{"formula": "monoclinic hafnia", "case": "pair made of Mg replacing Hf and In replacing Hf", "xc": "HSE06", "remark": "the host may rearrange around In_Hf–Mg_Hf(+2); the host may rearrange around In_Hf(+1); the host may rearrange around Mg_Hf(+2)", "binding energy (positive if they attract) (Fermi level at the host's own trapped hole's level) [eV]": 0.64}
{"formula": "α-quartz silica", "sg": "P3_221, trigonal", "case": "pair made of Zr replacing Si and B replacing Si", "xc": "PBE0", "remark": "the host may rearrange around B_Si–Zr_Si(+1)", "binding energy (positive if they attract) (B_Si(+1) + Zr_Si(0) → B_Si–Zr_Si(+1)) [eV]": 0.59}